DFT results

| crystal | space group | system | functional | frequency below which heat is carried (50%) [cm-1] | frequency below which heat is carried (90%) [cm-1] |
|---|---|---|---|---|---|
| rhombohedral germanium selenide (GeSe) | R3̄m | at 600 K | r2SCAN+rVV10 | 49 | 104 |
| tetragonal Sn₂PtRuTa₂ | I4̄2d | at 600 K | DFT (r2SCAN) | 55 | 123 |
| Pd3P2Se6S2 | P-3m1 | at 600 K | r2SCAN+rVV10 | 25 | 84 |
| cubic RuErBa₂O₆ | Fm3̄m | at 300 K | DFT (r2SCAN) | 82 | 178 |
| monoclinic copper diphosphide (CuP₂) | P2₁/c | at 600 K | DFT (r2SCAN) | 51 | 162 |
| monoclinic Mg₄NF₅ | C2/m | at 300 K | DFT (r2SCAN) | 117 | 427 |
| monoclinic SnY₄Te₄ | C2/m | at 300 K | r2SCAN+rVV10 | 41 | 105 |
| Sr2ZnO3 | Pnma | at 300 K | DFT (r2SCAN) | 58 | 168 |
| tetragonal Ca₅TeSe₄ | I4/m | at 600 K | r2SCAN+rVV10 | 56 | 118 |
| triclinic NiZnP₂O₇ | P1̄ | at 300 K | r2SCAN+U | 62 | 193 |
| tetragonal AlYO₂S | P4mm | at 300 K | DFT (r2SCAN) | 93 | 307 |
| cubic ScCu₃Ba₄O₉ | Pm3̄n | at 600 K | DFT (r2SCAN) | 61 | 159 |
| BaBiBO4 | P21/m | at 600 K | DFT (r2SCAN) | 40 | 245 |
| rhombohedral NiFeZr₂Sb₂ | R3m | at 300 K | DFT (r2SCAN) | 93 | 157 |
| trigonal Mo₂SeS₃ | P3m1 | at 300 K | r2SCAN+rVV10 | 96 | 157 |
| monoclinic K₃TbP₂O₈ | P2₁/m | at 300 K | DFT (r2SCAN) | 54 | 181 |